Simulation summary

LaMn2B6 (No. 71)
functional: DFT (r2SCAN)
logarithmic volume derivative of the magnetic moment: 1.84
bulk modulus B: 191 GPa